DFT results

Crystal, Symmetry, Theory, Remark, Result
AuCrS4, No. 10, DFT-r2SCAN, -, total magnetic moment per formula unit 0.00 μB
Li2Fe2(SO4)2F3, No. 1, r2SCAN+U, -, total spin moment per formula unit 1.00 μB
CsRbPdC2, Pmn21, r2SCAN+rVV10, -, total spin moment 0.00 μB per formula unit
CuInF6, No. 148, DFT-r2SCAN, -, net moment 0.00 μB/formula unit
CsAgCdTe2, Pnma, HSE06+D3, -, magnetic moment 0.00 μB/formula unit
La8Al3Ge9, C2/m, DFT-r2SCAN, -, total spin moment 1.33 μB per formula unit
Mn4Ru2TlTe2, No. 123, DFT-r2SCAN, -, net magnetic moment per formula unit 0.00 μB
BeO, No. 194, DFT-PBE, -, net moment 0.00 μB/formula unit
B2 FeCo, -, DFT-r2SCAN, -, magnetic moment 4.8 μB per formula unit
SrLu2ZnO5, No. 63, DFT-r2SCAN, -, total magnetic moment 0.00 μB/formula unit
MnRu3, No. 194, DFT-r2SCAN, -, total magnetic moment 1.2 μB per formula unit
Cr5Rh, No. 123, MS2, doubtful, total magnetic moment 3.26 μB per formula unit